Computed values

MACE-MPA-0 (machine-learned potential) run on Ba-Mg-Ga compound BaMgGa3 in I-4m2 finished: lowest optical phonon at the zone centre (negative if imaginary) = 63.43 cm⁻¹
r²SCAN run on La-Rh-Zn compound LaRhZn4 in F-43m finished: energy above hull = 107 meV/atom, cohesive energy = 2.93 eV/atom, density = 8.30 g/cm³
r²SCAN run on gold scandium chromium sulfide (Au2ScCrS4) in C2/c finished: largest altermagnetic splitting = 0.25 eV, mean altermagnetic splitting = 0.038 eV, lead of the best altermagnetic order over the best other = 1.1 meV per magnetic atom
r2SCAN+rVV10 run on calcium indium nitride (Ca4InN) in Cmcm finished: plasma frequency = 1.96 eV, rms Fermi velocity = 3.32 ×10⁵ m/s, resistivity times mean free path = 48.3 ×10⁻¹⁶ Ω m², lowest plasma frequency = 0.59 eV, highest plasma frequency = 3.01 eV, resistivity times mean free path along best axis = 23.3 ×10⁻¹⁶ Ω m²
r2SCAN0 run on pyrite-type NiS2 finished: spin moment of Ni = 1.61 μB; vs measured: ordered moment 1.2 μB (pyrite, for Ni, antiferromagnetic moment)
HSE run on silver tin fluoride (AgSnF6) in P-1 finished: theoretical band gap = 2.88 eV
r²SCAN run on Mg-Cu-Al compound MgCu4Al in F-43m, lattice parameters set to MgCu4In values finished: lowest optical phonon at the zone centre (negative if imaginary) = 77.65 cm⁻¹
r²SCAN run on ordered Hf0.25Zr0.75Rh in P4/mmm finished: interband ε2 (3 eV) = 10, interband ε2 (5 eV) = 13